Calculated properties

compound, space group, method, result
Ti5CaBa4O15, "P4/mmm, #123", HSE, theoretical energy band gap 3.20 eV
NpZnLi4O6, "C2, #5", r²SCAN, volume 9.8 Å3/atom